When Sr2GaSnP (space group P21/m) is calculated with r²SCAN+rVV10, the interband ε2 (0.5 eV) is 0.01, the interband ε2 (0.75 eV) is 2.9, the interband ε2 (1 eV) is 12, the interband ε2 (1.25 eV) is 13, the interband ε2 (1.5 eV) is 13 and the interband ε2 (2 eV) is 9.9.